Computed values

According to PBEsol, MgRuCuZn [Pmmm] has a volume of the unit cell of 54.30 Å³, a number of formula units Z of 1 and a volume per atom of 13.57 Å³.
According to LDA, LaY$_2$RhPd$_2$Sn$_3$ [Amm2] has a unit-cell volume (18 atoms) of 379.5 Å³.
According to r2SCAN, MnP-type WP [Pnma] has a cell volume (Z = 4) of 116.3 Å³.
According to rev-vdW-DF2, α-CuN$_3$ has a volume of the unit cell of 421.1 Å³ and a number of formula units Z of 8.
According to r2SCAN0, Rb$_4$Ge(P$_2$Se$_6$)$_2$ [Pca2$_1$] has a unit cell volume (Z = 4) of 2669 Å³.
According to MACE-MPA-0 (machine-learned potential), V2WC3 [I4/mmm] has a conventional cell volume of 114.7 Å³ and a number of formula units Z of 2.
According to r2SCAN, Mg$_3$NiSi$_3$ [C2/m] has a volume of the unit cell (28 atoms) of 463.7 Å³.
At the PBEsol level, LuCrO4 [C2/c] (remark: doubtful: it relaxed to a cell whose proportions differ from the given one's by over 8%) shows a volume of the unit cell (Z = 4) of 267.1 Å³ and a volume per atom of 11.13 Å³.
According to EAM (force field), TiMoAl$_6$ [P4/mmm] (remark: doubtful: it relaxed to a cell whose proportions differ from the given one's by over 8%) has a unit-cell volume of 136.1 Å³, a number of atoms in the cell of 8 and a volume per atom of 17.01 Å³.
According to r2SCAN+D3(BJ)-ATM, CuAl [P6/mmm] has a volume of the unit cell (6 atoms) of 88.19 Å³.
At the PBEsol level, Sr$_3$Tl$_2$As$_4$ [C2/m] shows a unit cell volume of 504.7 Å³ and a number of formula units Z of 2.
According to PBE+D3(BJ), SnSTe [P3m1] has a conventional cell volume of 313.4 Å³, a number of atoms in the cell of 12 and a volume per atom of 26.12 Å³.
At the HSE06 level, Mg$_4$P$_2$Te [I$\bar{4}$m2] shows a volume of the conventional unit cell of 351.3 Å³ and a number of formula units Z of 2.
According to r2SCAN, PbO [Imm2] has a volume of the conventional unit cell (Z = 6) of 239.9 Å³ and a volume per atom of 19.99 Å³.
According to r2SCAN, TiMo$_5$HTe$_8$ [P3$_1$] has a volume of the conventional unit cell (45 atoms) of 1113 Å³.
According to r2SCAN, ThInPo [Pnma] has a unit cell volume of 380.8 Å³ and a number of atoms in the cell of 12.
At the HSEsol level, Au$_4$Cu$_2$ZrPbTe$_8$ [Amm2] shows a volume of the unit cell of 950.8 Å³ and a number of formula units Z of 2.
According to r2SCAN+rVV10, BaTi$_4$O$_9$ [Pmmn] has a unit cell volume of 345.8 Å³, a number of formula units Z of 2 and a volume per atom of 12.35 Å³.
According to GAM, TaWS$_5$ [C2/c] has a cell volume V of 609.0 Å³ and a number of formula units Z of 4.
At the PET-OMAD-S (machine-learned potential) level, MgZr2N3I [P4/mmm] shows a volume of the conventional unit cell (Z = 1) of 105.7 Å³ and a volume per atom of 15.11 Å³.
According to r2SCAN+U, LiCu$_2$O$_2$ [Pnma] has a cell volume V of 200.4 Å³ and a number of formula units Z of 4.
According to r2SCAN, Nb$_4$GaC$_2$S [P$\bar{6}$m2] has a volume of the conventional unit cell of 113.0 Å³ and a number of atoms in the cell of 8.
According to HSE06+D3, TiClI$_3$ [P6$_3$mc] has a unit cell volume of 448.9 Å³ and a number of formula units Z of 2.
At the MACE-MPA-0 (machine-learned potential) level, YLaCu [Cmcm] (remark: doubtful: it relaxed to a cell whose proportions differ from the given one's by over 8%) shows a unit-cell volume (Z = 4) of 330.4 Å³ and a volume per atom of 27.53 Å³.
According to r2SCAN, Rb$_3$Ca$_2$Cl$_7$ [I4/mmm] has a unit cell volume (24 atoms) of 776.2 Å³.
At the MS-B86bl level, Pt$_3$Pd$_3$Ag$_3$In$_2$Ga [Cmm2] shows a unit cell volume (24 atoms) of 387.6 Å³.
According to r2SCAN, Rb$_3$Mn$_2$H$_9$ [R$\bar{3}$c] has a unit cell volume (hexagonal axes, 84 atoms) of 1355 Å³ and a volume per atom of 16.13 Å³.
At the r2SCAN level, La$_4$Ni$_3$Ge [Pmm2] shows a volume of the conventional unit cell of 189.0 Å³ and a number of formula units Z of 1.
At the HSE06 level, ordered In$_{0.6}$Al$_{0.4}$As$_{0.2}$Sb$_{0.8}$ [C2] shows a volume of the unit cell (20 atoms) of 622.3 Å³ and a volume per atom of 31.12 Å³.
At the r2SCAN level, Y$_2$AlN$_3$ [Immm] shows a unit-cell volume (12 atoms) of 152.9 Å³.
According to PBEsol, Ag3AsSe3 [R3c] has a unit cell volume (hexagonal axes) of 934.1 Å³ and a number of atoms in the cell of 42.
At the MACE-MPA-0 (machine-learned potential) level, KLaSn$_2$O$_6$ [I$\bar{4}$2m] shows a unit-cell volume (20 atoms) of 272.9 Å³.